Computed values

Crystal; Symmetry; Case; Theory; Electronic specific-heat coefficient γ [mJ/(mol K²)]
TiIrSi; P-62m; -; PBEsol+DMFT; 6.204
Fe2Co5Ni2Si; P4/mmm; -; PBEsol+DMFT; 95.48
Zr6CoSe2; P-62m; -; PBEsol+DMFT; 12.960
MoTaO4; P-421m; -; PBEsol+DMFT; 9.948
marcasite-type NiSe2; -; (100) face, slab thickness = 9.7 Å; PBEsol+DMFT; 10.587
TiIn3; I4/mmm; -; PBEsol+DMFT; 5.664
Ti3Te2Se; R32; -; PBEsol+DMFT; 3.174
Lu2NiZn; Amm2; -; PBEsol+DMFT; 7.624
Mo2H; I41/amd; keeping the V2H lattice; PBEsol+DMFT; 4.914
Co4NiCu2; C2/m; -; PBEsol+DMFT; 116.83
MgRuO4; P2/c; -; PBEsol+DMFT; 13.416
MoPt3; Pmmm; -; PBEsol+DMFT; 7.592
ReNiSn; P-43m; under 5 GPa pressure; PBEsol+DMFT; 9.123
MoWN; Pmmn; -; PBEsol+DMFT; 2.421
SrMnZnP; P4/nmm; -; PBEsol+DMFT; 28.948
Ti5Te; Cmmm; (100) face, slab thickness = 6.0 Å; PBEsol+DMFT; 31.752
TaCo; P4/nmm; -; PBEsol+DMFT; 19.018
Co4IrAl5; P4/mmm; -; PBEsol+DMFT; 13.50
D019 Fe3Ge; P63/mmc; -; PBEsol+DMFT; 93.24
MgCuZn2Se4; I-42m; +2% uniaxial deformation along [100], cell otherwise fixed; PBEsol+DMFT; 10.392
Co5IrNi3; P31m; -; PBEsol+DMFT; 120.24
Ti3AsN; P63/mmc; -; PBEsol+DMFT; 17.735
Zr2TiCu3; P4/mmm; -; PBEsol+DMFT; 23.322
BaNiGa2; R-3m; (11-20) surface, 4.1 Å film; PBEsol+DMFT; 9.048
HfV3Al2C2; P3m1; -; PBEsol+DMFT; 11.944
HfNiGe; Pnma; -; PBEsol+DMFT; 1.221
Zr2Ti2AsSb; I4mm; -; PBEsol+DMFT; 9.708
CoGe; Pnma; -2% isotropic strain within the (010) plane; PBEsol+DMFT; 5.106
HfRhPtPd; Pmmm; -; PBEsol+DMFT; 8.844
Sc3FeRh2; P4/mmm; -; PBEsol+DMFT; 18.984
MoS3; Imma; -; PBEsol+DMFT; 8.756
TaFeN4; P21212; keeping the FeRuN4 lattice; PBEsol+DMFT; 14.220